First-principles data

| crystal | space group | theory | result |
|---|---|---|---|
| Sc3In | Pm-3m | DFT (PBEsol) | volume of the unit cell 88.40 Å³; number of formula units Z 1 |
| Hf2Mn | I4/mmm | AM05 | conventional cell volume (Z = 2) 102.7 Å³; volume per atom 17.11 Å³ |
| Ge2Si7C | R3m | GFN1-xTB (tight binding) | unit cell volume (hexagonal axes, 30 atoms) 604.6 Å³ |
| Ba5Co2Cr3O14 | P1 | PBE+U | unit cell volume (24 atoms) 356.2 Å³ |
| Pb2FeOsO6 | I4/m | r²SCAN+U | unit cell volume (20 atoms) 248.8 Å³; volume per atom 12.44 Å³ |
| Ag3InHfO5 | Cc | r2SCAN meta-GGA | volume of the conventional unit cell 1191 Å³; number of atoms in the cell 80 |
| TiNb2Ru3 | P4/mmm | PET-MAD-S 1.6 (machine-learned potential) | conventional cell volume (6 atoms) 93.13 Å³ |
| MgPtZn | Amm2 | DFT (PBEsol) | unit cell volume 179.9 Å³; number of formula units Z 4 |
| Hf2Zn2GeSi | Pmn21 | r2SCAN meta-GGA | volume of the unit cell (12 atoms) 195.1 Å³ |
| NiFe3Co3 | Fmm2 | MACE-MPA-0 (machine-learned potential) | volume of the unit cell 322.9 Å³; number of formula units Z 4 |
| rhombohedral perovskite potassium niobate | - | DFT (PBEsol) | unit cell volume (hexagonal axes, 15 atoms) 192.5 Å³ |
| Ti6MoFe | Pm-3 | HSE06 hybrid DFT | unit cell volume (8 atoms) 122.7 Å³ |
| Mn2TiWO6 | P1 | HSE06 hybrid DFT | unit cell volume (10 atoms) 111.8 Å³; volume per atom 11.18 Å³ |
| InGaS3 | R3c | r2SCAN meta-GGA | unit cell volume (hexagonal axes, Z = 6) 606.1 Å³ |
| Zr3S2Se2Te2 | C2/m | SCAN+rVV10 | unit cell volume 488.9 Å³; number of formula units Z 2; volume per atom 27.16 Å³ |
| Ti2Pt2NiCuAl2 | P-4m2 | optB86b-vdW | cell volume (8 atoms) 113.4 Å³ |